Calculated properties

crystal & space group & theory & result \\
\hline
Cs2Li2CeSe4 & C2/m & r2SCAN+rVV10 & effective electron mass in the b direction 20 m_e \\
Co$_2$(SO$_4$)$_3$ (cobalt(III) sulfate) & Pbcn & r2SCAN+U & effective mass of electrons along the crystallographic c axis 7.9 m_e; effective electron mass in the a direction 9.8 m_e \\
ErTaO$_4$ (erbium tantalate) & C2/c & r²SCAN & electron effective mass m$_e$* at 9° from c 1.1 m_e; m$_n$* at 9° to the bc-plane normal 1.9 m_e; effective electron mass in the b direction 2.3 m_e \\
Ag2VO3F & P21/c & r²SCAN & effective electron mass in the b direction 3.7 m_e; m$_n$* at 19° to the bc-plane normal 15 m_e; electron effective mass m$_e$* at 19° from c 40 m_e \\
Mo5O12F3 & P1 & r2SCAN+U & electron effective mass along an axis tilted 13 degrees from [011] 0.32 m_e; electron effective mass along an axis tilted 25 degrees from [11−1] 0.47 m_e \\
Mo$_2$(PO$_4$)$_3$ & P1 & r2SCAN+U & electron effective mass along an axis tilted 21 degrees from [101] 3.8 m_e; electron effective mass along an axis tilted 19 degrees from [10−1] 5.1 m_e; m$_e$* at 3° from the (010) plane normal 7.5 m_e \\
Pb$_2$ZrTiO$_6$ (PZT 50/50) & Pm & r²SCAN & effective mass of electrons along the crystallographic c axis 0.75 m_e; effective electron mass in the b direction 0.76 m_e \\
MnTiS4 & P2/m & r2SCAN+rVV10 & effective electron mass in the b direction 0.62 m_e; m$_n$* at 5° to the bc-plane normal 0.78 m_e; electron effective mass m$_e$* at 5° from c 3.0 m_e \\
HfS$_2$ (hafnium disulfide) & P2$_1$/m & r²SCAN & electron effective mass m$_e$* at 4° from c 0.19 m_e; effective electron mass in the b direction 1.2 m_e; m$_n$* at 4° to the bc-plane normal 1.2 m_e \\
LaMnF$_7$ & P2$_1$/c & r2SCAN+U & electron effective mass m$_e$* at 8° from c 13 m_e; effective electron mass in the b direction 22 m_e; m$_n$* at 8° to the bc-plane normal 36 m_e \\
C4H18B12 & C2/c & r2SCAN+rVV10 & effective mass of electrons along the crystallographic c axis 5.6 m_e; effective electron mass in the b direction 9.4 m_e; conduction-band effective mass along the bc-plane normal 14 m_e \\
CsB$_3$H$_8$ (cesium octahydrotriborate) & Cmcm & r²SCAN & effective electron mass in the b direction 0.65 m_e; effective mass of electrons along the crystallographic c axis 1.8 m_e; effective electron mass in the a direction 2.2 m_e \\
Li$_2$Cd$_2$O$_3$ & C2/m & r²SCAN & effective electron mass in the b direction 0.26 m_e; electron effective mass along a direction 12° from [100] 0.29 m_e; conduction-band effective mass at 12° from the normal to the (001) plane 0.51 m_e \\
Sr$_4$Ta$_2$O$_9$ & Pbcn & r²SCAN & effective mass of electrons along the crystallographic c axis 0.66 m_e; effective electron mass in the a direction 0.70 m_e; effective electron mass in the b direction 0.84 m_e \\
chiolite-type Na$_5$Cr$_3$F$_{14}$ & - & r2SCAN+U & effective electron mass in the a direction 1.7 m_e; effective electron mass in the b direction 2.0 m_e \\
CsTb$_5$S$_8$ & C2/m & r2SCAN+rVV10 & effective electron mass in the b direction 0.29 m_e; conduction-band effective mass at 26° from the normal to the (001) plane 1.5 m_e; electron effective mass along an axis tilted 4 degrees from [10−1] 2.4 m_e \\